{"compound": "Zn2Pt3O8", "space_group": "R3m, no. 160", "method": "DFT-r2SCAN", "cell volume (hexagonal axes, Z = 3) [Å³]": 484.0}
{"compound": "Mn2FeCo4Ni5", "space_group": "Pmm2, no. 25", "method": "MEAM (force field)", "cell volume (Z = 1) [Å³]": 135.1, "volume per atom [Å³]": 11.26}
{"compound": "Ge2BiSbS2Te3", "space_group": "Cm, no. 8", "method": "rev-vdW-DF2", "cell volume [Å³]": 1011, "number of formula units Z": 4}
{"compound": "GaAl3PSb3", "space_group": "Pm", "method": "PET-OMAD-S (machine-learned potential)", "cell volume [Å³]": 212.0, "number of atoms in the cell": 8}
{"compound": "La3PdSn3Ge2", "space_group": "P-62m, no. 189", "method": "DFT-r2SCAN", "cell volume [Å³]": 230.1, "number of atoms in the cell": 9}
{"compound": "Cd6Se2Te3S", "space_group": "C2, no. 5", "method": "rev-vdW-DF2", "cell volume [Å³]": 623.7, "number of atoms in the cell": 24}
{"compound": "Ga2CS", "space_group": "R-3m, no. 166", "method": "DFT-PBEsol", "cell volume (hexagonal axes) [Å³]": 155.9, "number of formula units Z": 3}
{"compound": "Mg3NiGa3", "space_group": "C2/m, no. 12", "method": "DFT-r2SCAN", "cell volume (Z = 4) [Å³]": 497.3}